First-principles data

Zn4NiAuGa2 in P4/mmm | MGGAC | computed band gap: 0.00 eV
AuSiF₆ in P-1 | HSE | computed band gap: 3.24 eV
Tl4HfTe4 in R-3 | HSE | computed band gap: 0.81 eV
Cu₂CdSi₀.₆₂₅Ge₀.₃₇₅S₄ in Pmn2₁, chemically disordered alloy | HSE | computed band gap: 2.05 eV
Zr3S5Te in P3m1, -1.5% uniaxial strain along [11-20] | HSE06+D3(BJ) | computed band gap: 0.00 eV
K₂Cd(SeCN)₄·2H₂O in C2/c | HSE | computed band gap: 4.00 eV
Ti2CrCoPt2Al2 in Pmmm, -0.75% uniaxial strain along [100] | GGA-PBEsol | computed band gap: 0.00 eV
Ce₂PdGa₁₂ in P4/nbm | r²SCAN | computed band gap: 0.00 eV
Ni₇PtAl₄ in Pm | rMS-RPBEl | computed band gap: 0.00 eV
Zr₂TiPt₄Sb₄ in I-42m | HSE | computed band gap: 1.10 eV
CHN5O3 in Cc | evGW@r2SCAN | computed band gap: 7.86 eV
Zr₂Zn₂GaAl, (11-20) slab, ≈8 Å thick, Al → In substitution at the outermost Al sites | MS0 | computed band gap: 0.00 eV
Os2Ir3Pd2 in R-3m, no spin | r²SCAN | computed band gap: 0.00 eV
TiPt₂S₃Se₃ in P3m1, -4.5% biaxial strain parallel to (0001), zero out-of-plane strain | r2SCAN+D3(BJ) | computed band gap: 0.00 eV
CuNiCo₄Se₈ in F-43m | r²SCAN | computed band gap: 0.00 eV
ZrSn₃O₈ in P2 | r²SCAN | computed band gap: 3.13 eV
Na₂SrSn₄ in C2/c | r²SCAN | computed band gap: 0.00 eV
BaSiP2O8 in C2/m, at 1.5 GPa | HSE | computed band gap: 7.50 eV
Sc₄RhZn in F-43m | r²SCAN | computed band gap: 0.00 eV
La4Ir3Ge in Pmm2 | GGA-PBEsol | computed band gap: 0.00 eV
RbCuPuTe₂Se in P2₁/m | r2SCAN+rVV10 | computed band gap: 0.00 eV
CoRh₃O₈ in R-3m | rVV10 | computed band gap: 0.00 eV
CuGeF₆ in P-1 | HSE | computed band gap: 4.68 eV
In₂SnB₆O₁₂ in R-3 | r²SCAN | computed band gap: 4.00 eV